DFT results

LaPtZn2Si (Imm2); r2SCAN; Vzz(La): -1.69 ×10²¹ V/m²; magnitude of CQ(La): 8.41 MHz; highest ν_NQR(La): 1.80 MHz; Vzz(Si): 1.76 ×10²¹ V/m²; Si-site field-gradient asymmetry parameter: 0.85
monoclinic Ta₂Zr₃HfN₆ (C2, No. 5); r2SCAN; atomic volume: 11.5 Å³ per atom
La2Rh5Ga2Sn (P4/mbm); r2SCAN; Sn 5p PDOS at EF (states/eV/Sn atom): 0.29
tetragonal RuSrAs₂ (P4/nmm, No. 129); r2SCAN; D(EF): 0.40 per eV per atom
monoclinic GaZnGeAs₃ (Cm, No. 8); r2SCAN+rVV10; shear modulus μ: 45 GPa; Young's modulus E: 111 GPa
CuNiCo4Se8 (F-43m); r2SCAN; absorption cross section per particle volume (C_abs/V) for a small sphere immersed in water, 400 to 700 nm: 17 μm²/μm³; absorption cross section per particle volume (C_abs/V) for a small sphere immersed in water, 700 to 1350 nm: 5.7 μm²/μm³
Al₂O₃ covered by Ti₃Ta; r2SCAN (remark: a learned potential made the glass); vacuum work function of the separated metal slab: 3.632 eV; work per unit area to separate the interface without relaxation: 3.826 J m-2
I4₁/a CaMoO₄(001)/P1̄ HfZrO₄(001) [baddeleyite (001)] heterostructure; r2SCAN+rVV10 with HSE06 band edges; valence band offset of CaMoO₄ with respect to HfZrO₄: -0.58 eV; conduction band offset of CaMoO₄ with respect to HfZrO₄: -1.13 eV
orthorhombic CaNiCrO₉P₂ (Pnma, No. 62); r2SCAN+U; calculated band gap: 1.10 eV
monoclinic C₂H₄AgN₅O₅ (Cc, No. 9); r2SCAN+rVV10 and r2SCAN; dimensionless Fröhlich hole–phonon coupling constant: 18.2; effective longitudinal optical phonon frequency: 33 meV
monoclinic Cs₂GeSe₂S (C2/m, No. 12); r2SCAN+rVV10 shifted to the HSE06 gap; refractive index for 589 nm light polarised parallel to the b-axis: 1.97; n at 589 nm along the indicatrix axis 60° from the crystallographic c axis: 2.15; refractive index at 589 nm in a direction 25° from the a axis: 2.18
tetragonal GaTa₅B₂(001) surface (I4/mcm, No. 140); the study of adsorption in HSE06 (starting from r2SCAN's structures); hydrogen adsorption energy calculated with the HSE06 hybrid functional: -1.35 eV; adsorption energy E_ads of OH calculated with the HSE06 hybrid functional: -2.465 eV; HSE06 adsorption energy of H relative to that of OH: 1.11 eV
trigonal Lu₂La₄O₉ (P3̄m1, No. 164); r2SCAN+D3(BJ)-ATM; harmonic average of the effective mass of holes over crystal directions: 1.987 m_0
trigonal ZnS (P3m1, No. 156), hydrogen in an interstitial position; r2SCAN with HSE06 band edges; emission FWHM at 300 K for hole capture in charge state -1: 0.48 eV
Ga3SiCN3 (Pm); HSE06; calculated Eg (direct): 3.89 eV
tetragonal Bi₈Cu₃Y₄ (P4̄m2, No. 115); r2SCAN+rVV10; atomic volume: 25.6 Å³ per atom
cubic ZnLiSb, n-type conduction; HSE06 + SOC; peak thermoelectric power factor per relaxation time at 300 K: 31 ×10¹⁰ W/(m K² s); peak thermoelectric power factor per relaxation time at 600 K: 110 ×10¹⁰ W/(m K² s); peak thermoelectric power factor per relaxation time at 900 K: 190 ×10¹⁰ W/(m K² s)
orthorhombic ZnMgNI (Pnma, No. 62), at T = 600 K; r2SCAN; intragrain lattice thermal conductivity along a for a grain size of 100 nm: 1.4 W m⁻¹ K⁻¹; lattice contribution to the thermal conductivity along b within one grain of size 100 nm: 1.4 W m⁻¹ K⁻¹; c-axis κph within one 100 nm crystallite: 0.97 W m⁻¹ K⁻¹
monoclinic In₅TlS₆ (P2₁/m, No. 11); r2SCAN's bands fitted to HSE06's (with spin-orbit coupling); HSE06+SOC band gap of the bands used: 1.62 eV
rhombohedral W₃Ta₄ (R3̄m, No. 166); r2SCAN; Drude plasma frequency: 7.25 eV; rms band velocity at the Fermi level: 6.48 ×10⁵ m/s; ρ·λ: 6.54 ×10⁻¹⁶ Ω m²; lowest plasma frequency ωp: 7.12 eV; maximum plasma energy ħω_p: 7.32 eV; best-axis ρλ: 6.42 ×10⁻¹⁶ Ω m²
orthorhombic Zn₆SeSTe₄ (I222, No. 23), biaxially strained by -0.8% in the (010) plane; PET-OMat-S+D3(BJ) (machine-learned potential); min. optical phonon freq. at Γ (imag. as negative): 51.20 cm^-1
monoclinic GaPSe₄ (P2₁/c, No. 14); r2SCAN+rVV10; incompressibility: 17 GPa
orthorhombic SnV₂Nb (Ama2, No. 40); r2SCAN; local magnetic moment on Nb: -0.19 μB
AgHgInSe3 (Cm); r2SCAN; E_form: -0.43 eV/atom